Calculated properties

HgCd4Se2Te3 (space group R3m, #160)
functional: GGA-PBEsol
remark: without LO-TO splitting
highest zone-center phonon frequency: 179 cm⁻¹

Ni5InSi (space group P4/mmm, #123)
functional: r²SCAN
volume: 12.4 Å³ per atom